First-principles data

Task: estimate the r2SCAN result for CdO (P3m1) (at 300 K).
Answer: a-axis lattice thermal conductivity of a single 100 nm grain 7.2 W m⁻¹ K⁻¹, κ_L ∥ b (within one 100 nm grain) 7.2 W m⁻¹ K⁻¹ and lattice thermal conductivity κ_L of an individual 100 nm crystallite along the c axis 5.6 W m⁻¹ K⁻¹

Q: What does r2SCAN+rVV10 give for CuSbAs2 (I-42d) (at 300 K)?
A: The a-axis lattice thermal conductivity of a single 100 nm grain is 5.4 W m⁻¹ K⁻¹, the κ_L ∥ b (within one 100 nm grain) is 5.4 W m⁻¹ K⁻¹ and the lattice thermal conductivity κ_L of an individual 100 nm crystallite along the c axis is 4.8 W m⁻¹ K⁻¹.

Task: estimate the r2SCAN result for LaCuZnP2 (P3m1) (at 300 K).
Answer: a-axis lattice thermal conductivity of a single 100 nm grain 4.9 W m⁻¹ K⁻¹, κ_L ∥ b (within one 100 nm grain) 4.9 W m⁻¹ K⁻¹ and lattice thermal conductivity κ_L of an individual 100 nm crystallite along the c axis 2.0 W m⁻¹ K⁻¹

Task: estimate the r2SCAN+U result for PtCr2O6 (Pnnm) (at 600 K).
Answer: a-axis lattice thermal conductivity of a single 100 nm grain 4.6 W m⁻¹ K⁻¹, κ_L ∥ b (within one 100 nm grain) 10 W m⁻¹ K⁻¹ and lattice thermal conductivity κ_L of an individual 100 nm crystallite along the c axis 7.7 W m⁻¹ K⁻¹

Task: estimate the r2SCAN+rVV10 result for defect chalcopyrite CdIn2Te4 (at 600 K).
Answer: a-axis lattice thermal conductivity of a single 100 nm grain 0.89 W m⁻¹ K⁻¹, κ_L ∥ b (within one 100 nm grain) 0.89 W m⁻¹ K⁻¹ and lattice thermal conductivity κ_L of an individual 100 nm crystallite along the c axis 0.95 W m⁻¹ K⁻¹

Task: estimate the r2SCAN+rVV10 result for Ba2Se3 (Cmc21) (at 300 K).
Answer: a-axis lattice thermal conductivity of a single 100 nm grain 0.61 W m⁻¹ K⁻¹, κ_L ∥ b (within one 100 nm grain) 0.55 W m⁻¹ K⁻¹ and lattice thermal conductivity κ_L of an individual 100 nm crystallite along the c axis 0.66 W m⁻¹ K⁻¹

Q: What does r2SCAN+rVV10 give for Ba2Zn2Bi2O (P63/mmc) (at 300 K)?
A: The a-axis lattice thermal conductivity of a single 100 nm grain is 2.0 W m⁻¹ K⁻¹, the κ_L ∥ b (within one 100 nm grain) is 2.0 W m⁻¹ K⁻¹ and the lattice thermal conductivity κ_L of an individual 100 nm crystallite along the c axis is 1.7 W m⁻¹ K⁻¹.

Q: What does r2SCAN+rVV10 give for Sr2BiGaSe5 (Cmc21) (at 600 K)?
A: The a-axis lattice thermal conductivity of a single 100 nm grain is 1.1 W m⁻¹ K⁻¹, the κ_L ∥ b (within one 100 nm grain) is 0.40 W m⁻¹ K⁻¹ and the lattice thermal conductivity κ_L of an individual 100 nm crystallite along the c axis is 0.49 W m⁻¹ K⁻¹.

Task: estimate the r2SCAN result for La2Zr2O5S2 (I4/mmm) (at 300 K).
Answer: a-axis lattice thermal conductivity of a single 100 nm grain 6.0 W m⁻¹ K⁻¹, κ_L ∥ b (within one 100 nm grain) 6.0 W m⁻¹ K⁻¹ and lattice thermal conductivity κ_L of an individual 100 nm crystallite along the c axis 1.9 W m⁻¹ K⁻¹

Task: estimate the r2SCAN result for MgSnTeO6 (P321) (at 600 K).
Answer: a-axis lattice thermal conductivity of a single 100 nm grain 3.0 W m⁻¹ K⁻¹, κ_L ∥ b (within one 100 nm grain) 3.0 W m⁻¹ K⁻¹ and lattice thermal conductivity κ_L of an individual 100 nm crystallite along the c axis 2.9 W m⁻¹ K⁻¹

Task: estimate the r2SCAN result for Mg4SnSi (R-3m) (at 600 K).
Answer: a-axis lattice thermal conductivity of a single 100 nm grain 2.2 W m⁻¹ K⁻¹, κ_L ∥ b (within one 100 nm grain) 2.2 W m⁻¹ K⁻¹ and lattice thermal conductivity κ_L of an individual 100 nm crystallite along the c axis 1.6 W m⁻¹ K⁻¹

Q: What does r2SCAN give for Ba5Au2O8 (I4/mmm) (at 300 K)?
A: The a-axis lattice thermal conductivity of a single 100 nm grain is 1.8 W m⁻¹ K⁻¹, the κ_L ∥ b (within one 100 nm grain) is 1.8 W m⁻¹ K⁻¹ and the lattice thermal conductivity κ_L of an individual 100 nm crystallite along the c axis is 2.2 W m⁻¹ K⁻¹.

Task: estimate the r2SCAN result for Na3BO3 (P21/c) (at 300 K).
Answer: a-axis lattice thermal conductivity of a single 100 nm grain 1.9 W m⁻¹ K⁻¹, κ_L ∥ b (within one 100 nm grain) 1.5 W m⁻¹ K⁻¹ and lattice thermal conductivity κ_L of an individual 100 nm crystallite along the c axis 1.7 W m⁻¹ K⁻¹

Task: estimate the r2SCAN+rVV10 result for Zn2Sn2SbP3 (C2) (at 300 K).
Answer: a-axis lattice thermal conductivity of a single 100 nm grain 6.1 W m⁻¹ K⁻¹, κ_L ∥ b (within one 100 nm grain) 6.5 W m⁻¹ K⁻¹ and lattice thermal conductivity κ_L of an individual 100 nm crystallite along the c axis 7.0 W m⁻¹ K⁻¹

Q: What does r2SCAN give for beta-BeO (at 600 K)?
A: The a-axis lattice thermal conductivity of a single 100 nm grain is 38 W m⁻¹ K⁻¹, the κ_L ∥ b (within one 100 nm grain) is 38 W m⁻¹ K⁻¹ and the lattice thermal conductivity κ_L of an individual 100 nm crystallite along the c axis is 72 W m⁻¹ K⁻¹.

Q: What does r2SCAN give for KLaP2S6 (P21/c) (at 300 K)?
A: The a-axis lattice thermal conductivity of a single 100 nm grain is 0.44 W m⁻¹ K⁻¹, the κ_L ∥ b (within one 100 nm grain) is 1.0 W m⁻¹ K⁻¹ and the lattice thermal conductivity κ_L of an individual 100 nm crystallite along the c axis is 1.2 W m⁻¹ K⁻¹.